Computed values

Task: estimate the r2SCAN meta-GGA result for AlInO3 in R3c (-1% biaxial strain in the (0001) plane).
Answer: calculated energy gap 3.23 eV

Task: estimate the r2SCAN meta-GGA result for Cu2HgS3SnTe in Cm.
Answer: elastic stiffness constant C11 104 GPa, elastic stiffness constant C12 33.3 GPa, elastic stiffness constant C13 53.8 GPa, elastic stiffness constant C22 97.7 GPa, elastic stiffness constant C23 55.1 GPa and elastic stiffness constant C33 83.8 GPa

Task: estimate the HSE06+D3 result for thenardite-type cadmium orthosilicate.
Answer: ΔH_f -1.96 eV atom⁻¹

Task: estimate the r2SCAN meta-GGA result for Hf6In2Ru in P-62m.
Answer: Hf 5d PDOS at E_F (states/eV/Hf atom) 1.15, Ru 4d PDOS at E_F (states/eV/Ru atom) 0.45, In 5s PDOS at E_F (states/eV/In atom) 0.021 and In 5p PDOS at E_F (states/eV/In atom) 0.26

Q: What does HSE06 hybrid DFT give for the point defect Cd_Ge in cadmium germanium nitride in I-42d?
A: The charge-state transition level (0/+) referenced to the VBM is 0.83 eV, the charge-state transition level (0/+) under the CBM is 1.19 eV, the charge-state transition level (-/0) referenced to the VBM is 1.01 eV, the charge-state transition level (-/0) under the CBM is 1.01 eV, the charge-state transition level (2-/-) referenced to the VBM is 1.40 eV and the charge-state transition level (2-/-) under the CBM is 0.63 eV.

Task: estimate the r2SCAN meta-GGA result for BaF6Zn in R-3m.
Answer: elastic stiffness constant C11 89.7 GPa, elastic stiffness constant C12 39.9 GPa, elastic stiffness constant C13 30.1 GPa, elastic stiffness constant C33 122 GPa, elastic stiffness constant C44 13.7 GPa and elastic stiffness constant C14 0.3 GPa

Q: What does r2SCAN meta-GGA give for a disordered solid solution of WxMo1−xC (x = 0.233) in P-6m2?
A: The ΔH_f is -0.16 eV atom⁻¹.

Task: estimate the DFT-LDA result for Al2GaInN4 in P-42m (+1.6% biaxial strain in the (110) plane).
Answer: calculated lowest direct bandgap 1.854 eV

Task: estimate the r2SCAN with spin–orbit coupling result for C34H38N4O2 in P-1.
Answer: spin splitting ΔE_VB 0.00 meV, valence-band spin-splitting coefficient α 0.00 eV Å, SOC-induced conduction-band spin splitting 0.00 meV and conduction-band spin-splitting coefficient α 0.00 eV Å

Q: What does r2SCAN meta-GGA give for the (11-20) surface of In3O3(BO3) in P63/m (remark: perhaps lowered by a distortion)?
A: The γ_surf is 1.14 J/m².

Q: What does r2SCAN meta-GGA give for Pt3Cu2Au in Fddd?
A: The V_zz at the Cu nucleus is -1.52 ×10²¹ V/m², the (V_xx − V_yy)/V_zz at the Cu site is 0.38, the size of the Cu NMR quadrupolar coupling C_Q is 8.07 MHz and the max. NQR freq. (Cu) is 4.13 MHz.

Task: estimate the r2SCAN meta-GGA result for Ir2SrZn in R-3m.
Answer: total m_s (with SOC) 0.27 μB per formula unit

Q: What does HSE06 hybrid DFT give for S2SeZr in P21/m?
A: The electronic part of the relative permittivity (ε_el) is 7.12, the real part of the refractive index is 2.67, the refractive index anisotropy (Δn) is 0.661, the reflectance in the transparent region below the gap is 0.207 and the α_e is 14.3 Å³ per formula unit.

Q: What does r2SCAN meta-GGA give for SiTi5 in R32?
A: The bulk elastic modulus is 129 GPa.

Task: estimate the r2SCAN meta-GGA result for AuS4V2 in Imm2.
Answer: E(VB) − E(VB−1) in the spin channel of the valence-band maximum 0.00 eV

Q: What does r2SCAN meta-GGA give for GdGeNiSi in Cmcm?
A: The V_zz at the Gd nucleus is 6.17 ×10²¹ V/m², the (V_xx − V_yy)/V_zz at the Gd site is 0.66, the size of the Gd NMR quadrupolar coupling C_Q is 190 MHz, the max. NQR freq. (Gd) is 101 MHz, the V_zz at the Ni nucleus is -0.67 ×10²¹ V/m² and the (V_xx − V_yy)/V_zz at the Ni site is 0.07.

Q: What does r2SCAN meta-GGA give for CaO6SeTi in P-31c?
A: The hydrostatic pressure coefficient of the energy gap is 16.2 meV/GPa, the calculated band gap volume deformation potential is -1.75 eV, the calculated dE_g^dir/d ln V is -1.56 eV and the bulk modulus −V(∂P/∂V) is 108 GPa.

Q: What does r2SCAN+rVV10 with HSE06 band edges give for the point defect Tm_Ca in Al2CaTe4 in P4/nbm (in the growth that favours it most) (remark: further charges may be stable)?
A: The defect formation enthalpy with the Fermi energy at midgap is 0.52 eV.

Q: What does r2SCAN with spin–orbit coupling give for ScHf2Co9 in R-3m?
A: The anisotropy constant K is 1.62 MJ/m³, the MCA energy is 0.18 meV per magnetic atom, the anisotropy field is 4.8 T, the κ (magnetic hardness) is 1.67, the upper limit of the energy product is 146 kJ/m³ and the spin-only saturation magnetization μ₀M_s is 0.86 T.

Task: estimate the r2SCAN meta-GGA result for the 99Ru Mössbauer resonance in RuSbY4 in C2/c.
Answer: Ru isomer shift δ (vs. Ru metal) 0.15 mm/s, e²qQ for Ru -0.75 mm/s, V_zz at the Ru nucleus -9.70 ×10²¹ V/m² and (V_xx − V_yy)/V_zz at the Ru site 0.35

Q: What does DD-RSH-CAM give for KO2Yb in R-3m (remark: 4f levels left out)?
A: The calculated lowest direct bandgap is 7.225 eV.

Task: estimate the r2SCAN+rVV10 result for the trigonal Sc2C(0001)/cubic MgO(100) interface.
Answer: shortest interatomic distance across the interface 2.43 Å and interfacial dipole shift 3.51 eV

Task: estimate the DFT (PBEsol) result for AuBiCsNa in Ama2.
Answer: bulk elastic modulus 13 GPa

Q: What does r2SCAN meta-GGA give for CHfTa in R-3m?
A: The theoretical density is 13.77 g/cm^3, the E_coh per atom is 8.00 eV atom⁻¹ and the electronic DOS g(E_F) is 0.393 per eV per atom.